Y3ZnC in Pnma by DFT-r2SCAN → 400–700 nm absorption cross section per volume of a sphere in water in the small-particle limit 18 μm²/μm³, 700–1350 nm absorption cross section per volume of a sphere in water in the small-particle limit 5.8 μm²/μm³
orthorhombic B1 Cu1 Sc1 in #63 by DFT-r2SCAN → nearest-neighbour B–B distance 1.77 Å, Cu–B nearest-neighbor distance 2.44 Å, Sc–B nearest-neighbor distance 2.49 Å
ScPtZn4 in Pmma by DFT-r2SCAN → CIE 1976 lightness 80, color coordinate a* 2, b* coordinate in CIELAB colour space 2, CIELAB chroma C* 3
orthorhombic Cl2 Hg5 O4 in #72, (010)-oriented surface, terminated by a half layer of Hg, with Cl beneath by DFT-r2SCAN → surface energy per unit area 0.35 J/m²
hexagonal Ag1 Cu1 O4 Y2 in #187, electron transport by r²SCAN + SOC → (PF/τ)_max (300 K) 3.7 ×10¹⁰ W/(m K² s), (PF/τ)_max (600 K) 7.2 ×10¹⁰ W/(m K² s), (PF/τ)_max (900 K) 10 ×10¹⁰ W/(m K² s)
orthorhombic Al2 Fe1 Y1 in #63 by DFT-r2SCAN → average interband ε₂ between 800 and 2500 nm 27
hexagonal F6 K2 Y1 in #189 by DFT-HSE06 → maximum absolute site-projected moment within F spheres 0.21 μ_B
ilmenite-type NaNbO3, temperature: 300, mass of: Na, mass: 6.9 by Boltzmann equation in r²SCAN, with Na's mass set to 6.9 → r2SCAN Boltzmann-transport lattice thermal conductivity κ_lat at room temperature, averaged over x, y and z, with the mass of one element artificially changed 6.05 W m-1 K-1, largest principal value of the r2SCAN BTE lattice thermal conductivity tensor at room temperature with the mass of one element artificially altered 7.45 W m-1 K-1, smallest principal component of the lattice thermal conductivity tensor at room temperature from the Boltzmann transport equation with r²SCAN and a modified mass for one element 3.25 W m-1 K-1, ratio of maximum to minimum directional lattice thermal conductivity at room temperature from the Boltzmann transport equation with r2SCAN and an altered atomic mass for one element 2.29, orientationally averaged lattice thermal conductivity κl at room temperature with monoisotopic elements and mass substitution on one species (Peierls–Boltzmann equation, r2SCAN) 6.05 W m-1 K-1, r²SCAN BTE mode-averaged phonon linewidth normalized by frequency at room temperature with mass substitution on one element 2.64 %
ZnVO3F in P21/m by DFT-r2SCAN → band-gap shift per unit pressure -20.6 meV/GPa, calculated band-gap deformation potential dE_g/d ln V 2.53 eV, calculated volume deformation potential of the minimum direct band gap 2.22 eV, bulk modulus of elasticity 123 GPa
ScMnCo in P4mm by DFT-r2SCAN → average energy of a set of vacancies 1.44 eV
monoclinic Ge5 Si2 Sr5 in #12 by DFT-r2SCAN → number of electrons in occupied 4s states per Ge atom 1.6, EF-referenced center of mass of the occupied Ge 4s partial DOS -8.21 eV, number of electrons in occupied 4p states per Ge atom 3.4, EF-referenced center of mass of the occupied Ge 4p partial DOS -2.22 eV, number of electrons in occupied 3p states per Si atom 3.1, EF-referenced center of mass of the occupied Si 3p partial DOS -3.50 eV
Ca2AgP in P21/m by DFT-r2SCAN → hole effective mass mh* at 5° from the (100) normal 0.34 m0, mh* (5° from c) 0.44 m0, mh* (∥ b) 2.0 m0